Computed values

CaMgP2O7 [P-1], holes | r²SCAN with spin–orbit coupling (remark: The holes are so heavy that they may hop rather than move in bands, which the calculation assumes) | Seebeck coefficient at 900 K (doping 1e+18 per cm³) 791 μV/K | Seebeck coefficient at 900 K (doping 1e+19 per cm³) 593 μV/K | Seebeck coefficient at 900 K (doping 1e+20 per cm³) 394 μV/K | Seebeck coefficient at 900 K (doping 1e+21 per cm³) 190 μV/K
AgAu2Te4 [I4_1/a] | r²SCAN+rVV10 | resistivity times mean free path along worst axis 120 ×10⁻¹⁶ Ω m²
Ho2BiO2 [I4/mmm] | r²SCAN | width of hyperbolic range 2.00 eV | mean interband ε2 from 800 to 2500 nm 2.0
ZrMnGa5 [P4/mmm], Pb replacing Ga (12-fold site), site fraction 1/20 | PBEsol | density of states within about 0.4 eV of the Fermi level 0.560 states/eV per atom | spin polarisation near the Fermi level -23.09 % | largest spin moment on one atom 0.824 μB
NpSn3 [Pm-3m] | r²SCAN | sizes of spin moments (with spin-orbit coupling, Np) 3.63 μB
Rb2Cs2ThO4 [C2/m] | mBEEF (remark: doubtful: it includes the strain energy of another functional's geometry) | formation energy -2.19 eV per atom
Bi2TeS2 [R3m], F replacing S, Wyckoff 3a (0, 0, 0.83), at the chemical potential limit that most favors the defect | r²SCAN+rVV10 with HSE06 band edges | formation energy with Fermi level at valence band top (charge +1) -0.37 eV | formation energy with Fermi level at valence band top (charge 0) 0.79 eV
CsMg2Cd2P3 [R-3m] | HSE06 | computed band gap 1.36 eV
trigonal GeO2(10-11) grown on Li3NbO4(110) | r²SCAN+rVV10 | shortest distance across 1.75 Å
PbZnMnF6 [P-31c] | r²SCAN+U | mean electron effective mass 0.63 electron masses
Mo2B(101) grown on GdSb(100) | r²SCAN+rVV10 | work of separation 2.46 J/m² | shortest distance across 2.72 Å | contact potential 0.0215 eV
KMgTiCl6 [C2/c] | r²SCAN+U+rVV10 | electron density of states mass 10 m_e | effective density of conduction states at 300 K 8e+20 per cm³ | distance to the next conduction band of its spin 0.00 eV | distance to the conduction bottom of the other spin 0.65 eV | hole mass 9.0 m_e | hole density of states mass 7.0 m_e
PuH2CP2O6 [C2/m] | r²SCAN | rms displacement at 298 K (Pu, a) 0.075 Å | rms displacement at 298 K (Pu, b) 0.071 Å | rms displacement at 298 K (Pu, c) 0.071 Å | rms displacement at 298 K (H, a) 0.178 Å | rms displacement at 298 K (H, b) 0.151 Å | rms displacement at 298 K (H, c) 0.163 Å
PrAu3Al7 [R-3c] | r²SCAN (remark: 4f levels left out) | computed band gap 0.00 eV
NaGaF4 [Pbcn] | r²SCAN | energy above hull 0.0 meV/atom | cohesive energy 4.22 eV/atom | density 3.82 g/cm³
alpha-Li2O | HSE06+BSE | binding energy of the lowest direct exciton 0.960 eV | energy of the lowest bright exciton 6.109 eV | refractive index at 589 nm with excitons 1.817 [experiment: refractive index = 1.644 (antifluorite (C1), at 589 nm)]
CrFeSiGe [P4/nmm], superlattice with a 1 + 1 repeat | PBEsol+DMFT | largest lasting moment of a d shell in the paramagnet 0.955 μB | largest instantaneous moment of a d shell 2.093 μB | mass enhancement of the quasiparticles 1.731
MnPt2Ga [P4/mmm] | PBEsol+DMFT (remark: not the ground state) | largest lasting moment of a d shell in the paramagnet 3.852 μB | largest instantaneous moment of a d shell 3.959 μB
BaIr2P2 [I4/mmm] | r²SCAN | phonon energy below which half of the resistivity at 77 K lies 9.5 meV
ZrTiCoPd [P4mm] | r²SCAN | electrons per atom (filled shells, Pd 4d) 9.2 | band centre from the Fermi level (filled shells, Pd 4d) -3.81 eV
ScPdNiGa [P6_3mc] | r²SCAN | density 7.419 g/cm³ | mean distance to the nearest neighbour 2.560 Å | lattice constant a 4.162 Å | lattice constant c 8.350 Å | mean distance from the Pd site to its 11 nearest neighbours 2.719 Å
Pb4InTe5 [I4/mmm] | r²SCAN | density 7.71 g/cm³ | energy above competing phases 34 meV/atom | cohesive energy 2.97 eV/atom | states at Fermi level 0.13 per eV per atom
YCoGa [Pnma], (1 0 0) facet, Y-terminated, with Co beneath | r²SCAN | tensile surface stress averaged over directions 1.3 N/m
LiSc2NbO6 [R3] | PBEsol0+SOC | bulk modulus 118 GPa